Calculated properties

BaAg2Au4 [I4/mmm, #139] by r²SCAN => average interband dielectric loss factor ε″ over the 800–2500 nm band 19
Pb2AlTaO6 [Fm-3m, #225], at 4.5 GPa by r²SCAN => frequency of the lowest Γ-point optical mode (negative values denote imaginary frequencies) 50.57 cm-1
CoPt (001) [P4/mmm]/K2HgO2 (001) [I4/mmm] junction by r2SCAN+rVV10 (remark: this method failed a lab check: work of separation) => work of separation W_sep 0.50 J m⁻²
Ba5Ga5Pb [P-6m2, #187] by r²SCAN => ħω_p 2.44 eV, Fermi velocity vF (rms) 4.87 ×10⁵ m/s, electrical resistivity times electron MFP 46.4 ×10⁻¹⁶ Ω m², smallest intraband plasma frequency 1.94 eV, maximum plasma energy ħω_p 2.66 eV, ρ0λ along the best axis 42.2 ×10⁻¹⁶ Ω m²
BaMgO2 [Cmcm, #63], T/K = 600 by r²SCAN => median mean free path (MFP) of heat-conducting phonons 4.2 nm, median vg (heat carriers) 2.8 km s⁻¹, τ_median of heat-conducting phonons 2.0 ps
Mg4Se3S [R3m] by HSE06, on the structure from r2SCAN+rVV10, of the electrons alone, at long wavelengths => refractive index from the HSE06 hybrid functional 2.386, birefringence at the HSE06 level 0.005
LaPd12 [I4/mmm, #139] by r²SCAN => principal component of the electric field gradient at the lanthanum site 0.54 ×10²¹ V/m², asymmetry parameter of the electric field gradient at La 0.00, magnitude of e²qQ/h at the La site 2.68 MHz, highest-frequency La NQR line 0.575 MHz
Y3Rh [Pnma, #62] by r²SCAN => formation energy -0.52 eV atom⁻¹
Rb2InPuCl6 [P21/c, #14] by r2SCAN+U => magnitude of e²qQ/h at the In site 22.9 MHz, highest-frequency In NQR line 3.65 MHz
YRu4P12 [Im-3], (100) surface, ending in YP4 over 4 P and, on the other side, ending in 4 P over 4 Ru by r²SCAN => average surface formation energy 1.34 J m⁻², azimuthally averaged mean surface stress (tensile > 0) -0.4 N/m
La4Al2O9 [P21/c] by r²SCAN => root-mean-square displacement of La along one axis at 0 K 0.033 Å, root-mean-square displacement of Al along one axis at 0 K 0.043 Å, root-mean-square displacement of O along one axis at 0 K 0.060 Å
monolayer GaS on Mo(110) by r2SCAN+rVV10 => unrelaxed work of adhesion 1.348 J m⁻², interfacial spacing 2.29 Å, work function Φ of the contact 4.701 eV, vacuum level shift on adding the 2D layer -0.305 eV
podlesnoite (BaCa2(CO3)2F2), lanthanum atom occupying a calcium lattice site, under the most favorable growth conditions for the defect by r2SCAN with HSE06 band edges => E_f(q = +1, EF = E_VBM) -2.85 eV, E_f(q = 0, EF = E_VBM) 2.50 eV, E_f(q = -1, EF = E_VBM) 6.47 eV
Tl2AcSbTe4 [P2/m, #10] by r2SCAN+rVV10 shifted to the HSE06 gap => index of refraction at 50° to the a-axis for a wavelength of 589 nm 5.61, index of refraction along b at a wavelength of 589 nm 5.87, principal index of refraction at λ = 589 nm with vibration direction 31° from c 5.65
hexagonal Mn3Ge [P63/mmc, #194] by r2SCAN+rVV10 => spin moment per Mn atom 3.60 μ_B; vs experimental value: ordered moment = 2.4 μB (D0_19, for Mn, 77 K, composition Mn3.4Ge)
Al2VO5 [Cmcm, #63], (001) slab, t_film = 4.8 Å by HSE => maximum atom-resolved spin moment 0.771 μ_B
CaV2O6 (calcium metavanadate) [C2/m, #12] by GGA-PBEsol => elastic Debye temperature θD 388.3 K
ordered Si0.25Ge0.75 [R3m, #160], under biaxial strain of -3% in the (0001) plane by MACE-MPA-0 (machine-learned potential) => frequency of the lowest Γ-point optical mode (negative values denote imaginary frequencies) 56.27 cm-1
Li3SrTcN3 [R-3, #148] by r²SCAN => per-atom electron population of the occupied Tc(4d) states 5.3, Tc 4d-band center vs. VBM (occupied states) -4.38 eV, per-atom electron population of the occupied N(2p) states 4.5, N 2p-band center vs. VBM (occupied states) -3.47 eV
ordered AuI0.5Br0.5 [P2/c, #13] by r2SCAN+rVV10 => principal component of the electric field gradient at the iodine site -58.1 ×10²¹ V/m², asymmetry parameter of the electric field gradient at I 0.51, magnitude of e²qQ/h at the I site 967 MHz, highest-frequency I NQR line 277 MHz, principal component of the electric field gradient at the bromine site -37.2 ×10²¹ V/m², asymmetry parameter of the electric field gradient at Br 0.66
Pd (100) [Fm-3m]/BiGaO3 (100) [Pcca] junction, fit 3 by r2SCAN+rVV10 (remark: this method failed a lab check: work of separation) => work of separation W_sep 1.46 J m⁻²
LaLu5IrTe2 [Amm2, #38] by MACE-MPA-0 (machine-learned potential) => formation energy -0.82 eV atom⁻¹
TiTa2Mo [F-43m, #216] by PET-OMat-S (machine-learned potential) (remark: without LO-TO splitting) => highest-frequency Γ mode without LO–TO splitting 213 cm-1
Sr(OH)F (strontium hydroxyfluoride) [Pmn21, #31] by r²SCAN => energy above the convex hull 41 meV/atom, cohesive energy per atom 4.74 eV atom⁻¹, D_calc 3.52 g/cm³